Simulation summary

Calculations on hexagonal TaMnB (P-62m) (double counting: fixed, kelvin: 600) with PBEsol+DMFT at 600 K with a fixed double counting, paramagnetic yield a paramagnetic DMFT band gap of 0.0 eV, a m*/m_DFT from DMFT of 1.3, a DMFT Sommerfeld coefficient per mole of formula units of 3.3 mJ/(mol K²), a maximum persistent local moment μ_loc (one Cartesian component, paramagnetic DMFT) of 0.2 Bohr magnetons and a largest unscreened (instantaneous) local moment along one axis within DMFT of 1.84 Bohr magnetons.